First-principles data

Task: estimate the PBEsol result for PbCdSe2 (P4/nmm).
Answer: formation energy per atom -0.5 eV atom⁻¹

Task: estimate the PBEsol result for GaInS2 (R-3m, rhombohedral).
Answer: formation energy per atom -0.5 eV atom⁻¹

Q: What does r2SCAN give for RhSn3 (Cmce, orthorhombic)?
A: The formation energy per atom is -0.3 eV atom⁻¹.

Q: What does r2SCAN give for Mn6Rh5Pd (Cmmm, orthorhombic)?
A: The formation energy per atom is -0.4 eV atom⁻¹.

Task: estimate the r2SCAN result for NaRe3As2 (C2/m).
Answer: formation energy per atom -0.2 eV atom⁻¹

Task: estimate the PBE0 result for Cs2ZnGe3S8 (P2_1/c, monoclinic) (remark: it relaxed far from the starting structure).
Answer: formation energy per atom -0.8 eV atom⁻¹

Q: What does r2SCAN+rVV10 give for KTi3Sb4Te (P6/mmm, hexagonal)?
A: The formation energy per atom is -0.5 eV atom⁻¹.

Task: estimate the r2SCAN result for Pd3Ag3Au2 (Immm).
Answer: formation energy per atom -0.1 eV atom⁻¹